With SCAN+rVV10, we obtain for a (11-20)-oriented surface of LaAuO (space group No. 166) (film thickness 4.1 Å) (remark: doubtful: it includes the strain energy of another functional's geometry) an E_surf of 0.9 J m-2. Calculations on MgZnNiF6 (space group P-31c) with DFT-HSE06 yield a calculated band-gap energy of 6.5 eV. Calculations on PdPt4Zn2 (space group No. 166) with DFT-r2SCAN yield a nearest-neighbour Pt–Zn distance of 2.61 angstrom and a shortest Pd–Pd distance of 2.78 angstrom. Calculations on rocksalt MgS with r2SCAN+rVV10 yield a ΔHf of -1.7 eV per atom. Experimentally, it has a formation enthalpy of -346 kJ/mol, or -1.79 eV/atom (rock salt).